First-principles data

Compound  Space group  Method  Average atomic basin volume of zirconium from Bader analysis [Å3]  Average atomic basin volume of titanium from Bader analysis [Å3]  Average atomic basin volume of platinum from Bader analysis [Å3]
Pt9TiZr2  P4/mmm  r2SCAN  11.4  9.0  17.6